| formula | symmetry | theory | result |
|---|---|---|---|
| Ba8RhPd2Pt | Cmmm | r2SCAN | average Bader volume of Ba 41.6 Å^3; average Bader volume of Rh 46.9 Å^3; average Bader volume of Pd 47.8 Å^3; average Bader volume of Pt 47.5 Å^3 |
| RaSrSi | Pnma | r2SCAN | average Bader volume of Ra 38.1 Å^3; average Bader volume of Sr 23.1 Å^3; average Bader volume of Si 52.6 Å^3 |